Simulation summary

Task: estimate the DFT-r2SCAN result for orthorhombic BaTeF6 (Fdd2).
Answer: hydrostatic piezoelectric coefficient 15.2 pC/N, least principal strain coefficient in a field along the polar axis -1.9 pC/N, largest piezoelectric shear coefficient 15.8 pC/N and largest coupling of a shear thickness vibration 5.7 %

Task: estimate the r²SCAN+rVV10 result for orthorhombic NaLi4I5 (Cmc2_1).
Answer: hydrostatic piezoelectric coefficient 3.0 pC/N, least principal strain coefficient in a field along the polar axis -15.5 pC/N, largest piezoelectric shear coefficient 41.5 pC/N and largest coupling of a shear thickness vibration 15.6 %